DFT results

| crystal | space group | theory | result |
|---|---|---|---|
| B4CoLu | Pbam, no. 55 | DFT (PBE) | volume of the unit cell (Z = 4) 218.9 Å³; volume per atom 9.120 Å³ |
| Br5Fr2Na3 | C2/m, no. 12 | PET-MAD-S 1.6 (machine-learned potential) | unit cell volume (20 atoms) 723.8 Å³ |